Calculated properties

formula & space group & system & functional & remark & result \\
\hline
CdZnGeSe$_{4}$ & I$\bar{4}$ & (001) plane strained biaxially by -3% & DFT (r2SCAN) & - & effective mass of electrons 0.17 m_e \\
Zr$_{5}$NiRu$_{4}$ & P4/mmm & - & DFT (r2SCAN) & - & volume per atom 17 Å³ per atom \\
CsCl-type LuIr & - & - & r2SCAN, from the Fermi surface & - & ⟨ω$_{p}$⟩ 3.96 eV \\
cubic cadmium telluride (110)/tetragonal tin dioxide (100) & - & - & r2SCAN+rVV10 & - & work of separation (WoS) 0.709 J m⁻²; shortest film–substrate distance 2.24 Å; interface dipole -1.25 eV \\
In$_{3}$Al & R$\bar{3}$m & - & DFT (r2SCAN) & - & indium 5s density of states at the Fermi energy per eV per indium atom 0.14; indium 5p density of states at the Fermi energy per eV per indium atom 0.29; aluminum 3p density of states at the Fermi energy per eV per aluminum atom 0.30 \\
Fe$_{3}$PtAs$_{4}$ & Pm & - & DFT (r2SCAN) & - & net spin magnetic moment including spin–orbit interaction 2.16 μB per formula unit \\
Na$_{3}$LiPt$_{2}$O$_{6}$ & C2/m & - & r2SCAN shifted to the HSE06 gap & - & refractive index in the long-wavelength limit 2.17; high-frequency dielectric constant 4.70; refractive index at 589 nm 2.25; double refraction at long wavelengths 0.226; birefringence at a wavelength of 589 nm 0.260; V-number 19 \\
AgZr2F11 & Ibam & - & DFT (r2SCAN) & - & volumetric mass density 3.99 g/cc \\
C6H4Cl8N2P4 & P21/c & - & r2SCAN+rVV10 & - & principal component of the electric field gradient at the nitrogen site -8.10 ×10²¹ V/m²; η of the EFG at N 0.17; size of the N NMR quadrupolar coupling C$_{Q}$ 4.00 MHz; maximum nitrogen nuclear quadrupole resonance (NQR) frequency 3.17 MHz \\
TiGeO4 & Cmmm & interstitial Ge & r2SCAN with HSE06 band edges & further charges may be stable & zero-phonon line (ZPL) for hole capture at q = +3 2.39 eV; reorganization energy for hole capture by the q = +3 defect 0.63 eV; average phonon energy ⟨ħω⟩ for hole trapping at a defect of charge +3 81 meV; lower limit on the Huang–Rhys factor for hole capture by a center of charge +3 7.8; crossing-point barrier for nonradiative multiphonon hole capture by the center in charge state +3 1.23 eV; photoluminescence peak energy for radiative recombination of a valence-band hole with the defect in charge state +3 1.76 eV \\
Rb$_{4}$Np$_{3}$O$_{10}$ & I4/mmm & - & r2SCAN+U & - & average Rb Bader charge 0.85 e; average Np Bader charge 2.72 e; average O Bader charge -1.16 e \\
BaGeTeO$_{6}$ & P312 & interstitial H & r2SCAN with HSE06 band edges & - & zero-phonon line (ZPL) for hole capture at q = -1 3.94 eV; reorganization energy for hole capture by the q = -1 defect 1.36 eV; photoluminescence peak energy for radiative recombination of a valence-band hole with the defect in charge state -1 2.58 eV; FWHM at 300 K of the luminescence from hole capture by a centre of charge -1 0.72 eV \\